Calculated properties

Nb3WB4 (space group Pm) was studied in DFT-r2SCAN, where its bulk modulus equals 294 GPa.